Computed values

When Na2SnS3 in C2/m, monoclinic is calculated with r2SCAN, the unit cell volume is 509.3 Å³, the number of formula units Z is 4 and the volume per atom is 21.22 Å³. We ran r2SCAN on Ca2Zn3S4Se in I-4m2, tetragonal and found that its unit cell volume (Z = 2) is 483.3 Å³ and its volume per atom is 24.17 Å³. We ran WC on hexagonal La2O3 and found that its unit cell volume (5 atoms) is 80.19 Å³. When AsSe2 in C2/m, monoclinic is calculated with rVV10, the unit cell volume (Z = 4) is 317.8 Å³. We ran PBE on BiOF in P4mm, tetragonal and found that its unit cell volume (18 atoms) is 293.9 Å³. When Ca3Pt2AuAs3 in P-6m2, hexagonal is calculated with r2SCAN+rVV10, the unit cell volume (9 atoms) is 192.6 Å³. We ran r2SCAN on In6TeO12 in R-3, rhombohedral and found that its unit cell volume (hexagonal axes, Z = 3) is 701.1 Å³. We ran r2SCAN on WGaSe4 in C2/m, monoclinic and found that its unit cell volume (24 atoms) is 527.2 Å³. We ran r2SCAN+U on CaFe2(PO4)2 in P21/c, monoclinic and found that its unit cell volume is 608.4 Å³ and its number of formula units Z is 4. We ran r2SCAN on Y2Re2CSi2 in C2/m, monoclinic and found that its unit cell volume is 239.7 Å³ and its number of formula units Z is 2. When K2AuVS4 in Fddd, orthorhombic is calculated with r2SCAN+rVV10, the unit cell volume (64 atoms) is 1624 Å³ and the volume per atom is 25.38 Å³. We ran r2SCAN on TaNb3C2Sb2 in P3m1, trigonal and found that its unit cell volume is 127.4 Å³, its number of formula units Z is 1 and its volume per atom is 15.92 Å³. When Ga5AlP4Sb2 in P3m1, trigonal is calculated with MS1, the unit cell volume is 278.3 Å³ and the number of atoms in the cell is 12. We ran r2SCAN on YCuAu4Ga2 in R-3m and found that its unit cell volume (hexagonal axes, 24 atoms) is 433.4 Å³. We ran r2SCAN+rVV10 on C18H4I4N4S4 in P-1, triclinic and found that its unit cell volume is 534.9 Å³ and its number of formula units Z is 1. When Ni2TiIn in Pmma, orthorhombic is calculated with r2SCAN, the unit cell volume is 114.5 Å³ and the number of formula units Z is 2.